{"formula": "Ag2AuAlF6", "sg": "C2/m", "case": "holes", "xc": "r²SCAN with spin–orbit coupling", "Seebeck coefficient at 600 K (doping 1e+18 per cm³) [μV/K]": 832, "Seebeck coefficient at 600 K (doping 1e+19 per cm³) [μV/K]": 634, "Seebeck coefficient at 600 K (doping 1e+20 per cm³) [μV/K]": 436, "Seebeck coefficient at 600 K (doping 1e+21 per cm³) [μV/K]": 239}
{"formula": "CoNi", "sg": "R-3m", "xc": "r²SCAN, quasi-harmonic to first order", "mean linear thermal expansion at 300 K by r2SCAN [10⁻⁶/K]": 12.2, "mean linear thermal expansion from 300 to 1000 K by r2SCAN [10⁻⁶/K]": 13.1, "mean Grüneisen parameter at 300 K by r2SCAN": 2.13, "thermal pressure coefficient at 300 K by r2SCAN [MPa/K]": 7.87}
{"formula": "Mg2HfZn9", "sg": "R-3m", "xc": "r2SCAN", "formation energy [eV per atom]": -0.12}
{"formula": "In3AlN3Sb", "sg": "P3m1", "xc": "SCAN+rVV10", "formation energy [eV per atom]": -0.33}
{"formula": "P63/mmc Zr2N2S(0001) covered by P6/mmm LaCu2(0001)", "xc": "r²SCAN+rVV10 with HSE06 band edges", "remark": "this method failed a lab check: a barrier's change between two metals on one substrate", "electron barrier [eV]": -0.22, "hole barrier [eV]": 1.66}
{"formula": "melt-quenched amorphous (Al2O3)0.569(HfO2)0.374(Nb2O5)0.057", "xc": "r²SCAN+rVV10", "remark": "a learned potential made the glass", "electronic dielectric constant": 3.44, "static dielectric constant": 12.4}
{"formula": "B2S2O9", "sg": "C2", "xc": "HSE06+D3", "shortest distance from O to its first shell of neighbours [Å]": 1.375, "longest distance from O to its first shell of neighbours [Å]": 1.508}
{"formula": "TiB4", "sg": "C2/m", "xc": "r2SCAN", "volume [Å³ per atom]": 8.2}
{"formula": "Ni2Ga2Sn", "sg": "P-3m1", "xc": "r2SCAN", "volume [Å³ per atom]": 15.2}
{"formula": "MgGa2Te4", "sg": "I-42m", "xc": "r²SCAN+rVV10", "electron mass (in the ab plane) [m_e]": 0.17, "electron mass (along c) [m_e]": 0.21}
{"formula": "La7Mo7O30", "sg": "R-3", "case": "(10-10) surface, ending in 2 O (out of 5 O) over 2 O (out of 3 O), La (out of LaO), LaO, Mo, Mo (out of MoO), O, O (out of MoO), O (out of LaO), O, O (out of 3 O), 2 O, 3 O (out of 5 O) and LaMo, from the bulk band edges", "xc": "r²SCAN+U", "surface ionization energy [eV]": 5.09}
{"formula": "AgCuO2", "sg": "C2/m", "xc": "rSCAN", "remark": "doubtful: it includes the strain energy of another functional's geometry", "energy relative to the Pmmm structure [meV/atom]": 1.37}
{"formula": "CeHPo", "sg": "P-6m2", "xc": "r2SCAN", "distance to the next valence band of its spin [eV]": 0.00}
{"formula": "BaCuMnS3", "sg": "Cmcm", "xc": "r2SCAN", "log moment slope with log volume": 0.50, "hydrostatic bulk modulus [GPa]": 60.0}
{"formula": "BeSi6C6", "sg": "P-3m1", "xc": "HSE06", "volume [Å³ per atom]": 10.8}
{"formula": "baddeleyite-type hafnium(IV) oxide", "case": "hafnium-site lanthanum next to hafnium-site calcium", "xc": "HSE06", "remark": "the host may rearrange around Ca_Hf–La_Hf(-1)", "transition level above valence band (-1/-3) [eV]": 1.79, "transition level below conduction band (-1/-3) [eV]": 3.90}
{"formula": "BaNiCu2", "sg": "R3m", "xc": "LDA (VWN)", "density of states within about 0.2 eV of the Fermi level [states/eV per atom]": 0.564, "mean Fermi velocity [10⁵ m/s]": 4.698}
{"formula": "melt-quenched amorphous (SiO2)0.773(Li2O)0.153(Na2O)0.074", "xc": "r²SCAN+rVV10", "remark": "a learned potential made the glass", "electronic dielectric constant": 2.25, "static dielectric constant": 5.51}
{"formula": "ZnAu2F12", "sg": "C2/c", "xc": "r2SCAN", "shear modulus [GPa]": 15.9, "Young's modulus [GPa]": 40.5, "Poisson ratio": 0.28, "density [g/cm³]": 5.82, "hydrostatic bulk modulus [GPa]": 29.1, "universal anisotropy index": 0.43}
{"formula": "BaSrPd3P3", "sg": "Immm", "xc": "r2SCAN", "formation energy [eV per atom]": -0.98}
{"formula": "BaMg2P2", "sg": "P-3m1", "case": "phosphorus-site sulfur, under the most favorable growth conditions for the defect", "xc": "r²SCAN+rVV10 with HSE06 band edges", "formation energy with Fermi level in mid gap [eV]": -0.20}
{"formula": "AgMgTe2", "sg": "Amm2", "xc": "r²SCAN+rVV10", "states at the Fermi level [per eV per atom]": 0.39}
{"formula": "Sr2Pd3Cu", "sg": "P63/mmc", "xc": "r2SCAN", "volume [Å³ per atom]": 19.9}
{"formula": "Ba2CrS4", "sg": "Pnma", "xc": "HSE06", "volume [Å³ per atom]": 26.8}
{"formula": "Pd3ZnSb8", "sg": "R-3", "xc": "r2SCAN", "resistivity times mean free path along worst axis [×10⁻¹⁶ Ω m²]": 19.0}
{"formula": "UPt2In", "sg": "I4/mmm", "case": "(001) in-plane biaxial strain of +3%", "xc": "rev-vdW-DF2", "calculated band gap [eV]": 0.00}
{"formula": "Hf2FeCo3", "sg": "R-3m", "xc": "r2SCAN", "field gradient Vzz (Co) [×10²¹ V/m²]": -3.74, "field gradient's asymmetry (Co)": 0.28, "quadrupole coupling size (Co) [MHz]": 37.9, "highest NQR line (Co) [MHz]": 8.07}
{"formula": "Mg4GeSe4S", "sg": "Cm", "xc": "r2SCAN", "hole mass (harmonic mean over directions) [m_e]": 0.206, "highest zone-centre vibration of the computed cell [cm⁻¹]": 249.7, "energy of mixing from Mg4GeS5 and Mg4GeSe5 in the I4 structure [meV/atom]": 6.300}
{"formula": "Ba3PtAu2As3", "sg": "R32", "xc": "OFR2", "density of states within about 0.4 eV of the Fermi level [states/eV per atom]": 0.261, "energy of mixing from BaAuAs and BaPtAs in the P-6m2 structure [meV/atom]": -10.94}
{"formula": "Tl2HfI4Br2", "sg": "C2/m", "xc": "r²SCAN+rVV10 shifted to the HSE06 gap", "refractive index at 589 nm (at 22° from a)": 2.39, "refractive index at 589 nm (along b)": 2.45, "refractive index at 589 nm (at 17° from c)": 2.50}
{"formula": "SrCa3Si2", "sg": "Pmc21", "case": "p-type conduction", "xc": "r²SCAN with spin–orbit coupling", "remark": "The undoped crystal's own electrons and holes change the coefficient by 10 μV/K or more up to 10¹⁸ per cm³ at 600 K and up to 10¹⁹ at 900 K, and the second set's often at heavier doping and lower temperature too. Those values, of which some even have their sign reversed, hang on the gap, and on giving electrons and holes the same relaxation time. r2SCAN usually makes a gap too narrow. HSE06 gives these bands a gap of 0.81 eV", "Seebeck coefficient at 300 K (doping 1e+18 per cm³) [μV/K]": 517, "Seebeck coefficient at 300 K (doping 1e+19 per cm³) [μV/K]": 321, "Seebeck coefficient at 300 K (doping 1e+20 per cm³) [μV/K]": 147, "Seebeck coefficient at 300 K (doping 1e+21 per cm³) [μV/K]": 50}
{"formula": "VZn3", "sg": "P63/mmc", "xc": "PBEsol+DMFT", "largest lasting moment of a d shell in the paramagnet [μB]": 2.056, "largest instantaneous moment of a d shell [μB]": 2.809}